Na3IrO4 in Cmmm
functional: DFT-r2SCAN
phonon free energy Fph(50 K): 61 meV/atom
phonon free energy Fph(100 K): 60 meV/atom
phonon free energy Fph(200 K): 51 meV/atom
phonon free energy Fph(298 K): 34 meV/atom
phonon free energy Fph(600 K): -55 meV/atom
phonon free energy Fph(1000 K): -229 meV/atom